According to PBEsol, BaNiO3 in Pm-3m (remark: doubtful) has a spin polarisation near the Fermi level of -41.65 %. At the r2SCAN level, a neutral O vacancy (V_O) in GdSnO in P4/nmm (24-atom cell) shows a spin polarisation near the Fermi level of 13.18 % and a largest spin moment on one atom of 6.823 μB. At the LAK level, YbMnIn5 in P4/mmm (remark: doubtful) shows a spin polarisation near the Fermi level of -14.47 %. According to HSE06, a neutral Zn-on-Ta antisite defect (Zn_Ta) in TaMn4Zn in F-43m (24-atom cell) has a spin polarisation near the Fermi level of -27.06 %. According to MGGAC, NiAgB2F8 in P-3m1 has a spin polarisation near the Fermi level of -75.82 % and a largest spin moment on one atom of 1.286 μB.